r²SCAN gives V2BrCl3 (R-3m, rhombohedral) a magnetic moment of 0.0 μB/atom. derived from the RPA on formation and cohesion (on PBEsol's orbitals) predicts that the yttrium nickel silicide YNiSi2 (Cmcm, orthorhombic) has a gravimetric heat of formation (RPA, exothermic positive) of 1.550 kJ/g. r²SCAN gives Rb2PdCr9S16 (P1) a crystal density of 3.93 g/cc, a formation energy ΔEcp relative to the most competing phases of 25 meV atom⁻¹ and an atomization energy per atom of 4.07 eV per atom. r²SCAN gives the sodium platinum gold oxide NaPtAu2O4 (C2/m, monoclinic) a ΔHf of -0.6 eV per atom. PBEsol gives calcium carbodiimide (CaCN2) (R-3m, rhombohedral) (+1.6% biaxial strain in the (0001) plane) a direction-averaged hole mass mh (harmonic mean) of 0.836 mₑ, an isotropic shear modulus μ (Hill approximation) of 19.54 GPa, a Young's modulus (Voigt–Reuss–Hill average) of 53.53 GPa, a C11 of 96.65 GPa and a C12 of 32.82 GPa. r²SCAN gives the copper manganese tungsten telluride CuMnWTe4 (P-42c, tetragonal) a volume per atom of 31 Å³/atom. r²SCAN predicts that HfCo3 (P-4m2) has a volume per atom of 13 Å³/atom. r²SCAN predicts that NiP4 (Pc) has a ΔHf of -0.2 eV per atom.